With DFT-PBEsol, we obtain for HfIr in P4/mmm a density of states within about 0.2 eV of the Fermi energy of 0.748 states/eV per atom and a Fermi velocity averaged over the Fermi surface of 5.162 10⁵ m/s.
With DFT-PBEsol, we obtain for Y2PdCuAl4 in Amm2 a density of states within about 0.2 eV of the Fermi energy of 0.299 states/eV per atom, a shear modulus (VRH average) of 59.77 GPa, a Hill-averaged Young's modulus of 148.9 GPa, a Poisson's ratio νH in the Hill approximation of 0.246, a longitudinal acoustic velocity (polycrystalline average) of 5.828 km s⁻¹ and a S-wave velocity of the polycrystalline material of 3.383 km s⁻¹.
Calculations on the (11-20) surface plane of Co3Al4 in R3m (5.4 Å slab) with DFT-HSE06 yield a density of states within about 0.2 eV of the Fermi energy of 0.211 states/eV per atom, a spin polarization around the Fermi energy of 27.99 % and a maximum atom-resolved spin moment of 2.042 μ_B.
With DFT (LDA), we obtain for NbGaF3 in Pm-3m a density of states within about 0.2 eV of the Fermi energy of 1.096 states/eV per atom.